Calculated properties

Calculations on Cd4S2SeTe (space group Amm2) with DFT (PBEsol) (remark: doubtful: the gap is so narrow that the bands may be inverted) yield a mh* (harmonic average over directions) of 0.157 m0.

Calculations on monoclinic AuKPRb (space group P21/m, No. 11) with BEEF-vdW yield a mh* (harmonic average over directions) of 1.579 m0, an isotropic shear modulus μ (Hill approximation) of 7.84 GPa, a Hill-averaged Young's modulus of 20.75 GPa, a VRH Poisson's ratio of 0.323 and a polycrystalline longitudinal sound velocity of 2.548 km/s.